DFT results

When hexagonal Ti3Nb2Ge3 in No. 193 is calculated with r2SCAN, the cell volume V (Z = 2) is 268.0 Å³.
When tetragonal Mn5Ga2Si in No. 139 is calculated with PET-OMat-S (machine-learned potential), the cell volume V is 197.5 Å³, the number of atoms in the cell is 16 and the volume per atom is 12.34 Å³.
We ran PBE on monoclinic TlAlS2 in No. 15 and found that its cell volume V (Z = 4) is 458.1 Å³.
When monoclinic LaO2 in No. 12 is calculated with r2SCAN, the cell volume V (18 atoms) is 292.3 Å³.
We ran HISS on rhombohedral Fe2Pd2Al in No. 166 and found that its cell volume V (hexagonal axes) is 211.9 Å³ and its number of atoms in the cell is 15.
We ran r2SCAN+rVV10 on tetragonal Pb3CdO4Br2 in No. 119 and found that its cell volume V (Z = 2) is 428.0 Å³.
We ran MACE-MPA-0+D3(BJ) (machine-learned potential) on HfO2 in Pca21 and found that its cell volume V (12 atoms) is 132.8 Å³.
We ran SevenNet-0 (machine-learned potential) on trigonal La3Ti2AlO9 in No. 164 and found that its cell volume V (15 atoms) is 179.0 Å³.
When triclinic Ag8Ga7BSe8S8 in No. 1 is calculated with r2SCANh, the cell volume V (Z = 1) is 713.3 Å³.
When rhombohedral BaLaTe2 in No. 166 is calculated with r2SCAN+rVV10, the cell volume V (hexagonal axes, 12 atoms) is 452.2 Å³ and the volume per atom is 37.68 Å³.
When NiV2Ge2 in C2/m is calculated with r2SCAN, the cell volume V is 271.8 Å³ and the number of formula units Z is 4.
We ran MACE-MPA-0 (machine-learned potential) on rhombohedral BFO in No. 161 and found that its cell volume V (hexagonal axes) is 394.0 Å³ and its number of atoms in the cell is 30.
When orthorhombic VTa in No. 65 is calculated with WC, the cell volume V (4 atoms) is 62.12 Å³.
We ran PBEsol on alpha-elemental mercury in No. 166 and found that its cell volume V (hexagonal axes) is 70.97 Å³ and its number of atoms in the cell is 3.
We ran HSE06 on monoclinic lanthanum hafnium oxide in No. 4 and found that its cell volume V (44 atoms) is 627.4 Å³.
When cubic lead titanium oxide is calculated with PBEsol, the cell volume V (5 atoms) is 60.15 Å³.